DFT results

* monoclinic HgCrNpO₆ (space group C2/c): r2SCAN+U cell volume V (36 atoms) 496.1 Å³
* orthorhombic ordered Hf₀.₂₅Ti₀.₇₅Si₂ (space group Amm2): r²SCAN cell volume V 353.2 Å³, number of atoms in the cell 24, volume per atom 14.72 Å³
* orthorhombic Ta₃CN₂ (space group Imm2): PBEsol cell volume V (Z = 4) 275.6 Å³
* monoclinic LaScTa₂O₈ (space group Cm): PBEsol cell volume V 315.7 Å³, number of formula units Z 2
* orthorhombic TiO(C₂O₄) (space group Imm2): r2SCAN+rVV10 cell volume V (16 atoms) 201.8 Å³
* hexagonal UCo₃B₂ (space group P6/mmm): PBE cell volume V 64.44 Å³, number of formula units Z 1, volume per atom 10.74 Å³
* orthorhombic WPtSi (space group Cmcm): PBE cell volume V (Z = 4) 181.1 Å³
* HfSeTe (space group P3m1): LDA cell volume V (3 atoms) 75.95 Å³
* trigonal SrMoF₆ (space group P312): HISS cell volume V 137.2 Å³, number of atoms in the cell 8
* cubic ScZrRuAl (space group F-43m): PBE cell volume V (16 atoms) 291.0 Å³
* Cu2NiSn (space group Pm): MACE-MPA-0 (machine-learned potential) cell volume V 110.7 Å³, number of formula units Z 2
* monoclinic NaAsS₂ (space group P2₁/c): rVV10 cell volume V (Z = 4) 371.7 Å³, volume per atom 23.23 Å³
* tetragonal Zn₃P₂S₈ (space group P-4n2): r2SCAN+rVV10 cell volume V (26 atoms) 545.5 Å³
* rhombohedral TiMo₆Co (space group R-3m): r²SCAN cell volume V (hexagonal axes) 362.4 Å³, number of formula units Z 3
* trigonal Nb₃MoS₇Se (space group P3m1): PBE+D3(BJ) cell volume V (12 atoms) 223.5 Å³, volume per atom 18.63 Å³
* triclinic P₄S₅I₂ (space group P1): r2SCAN+rVV10 cell volume V 322.0 Å³, number of atoms in the cell 11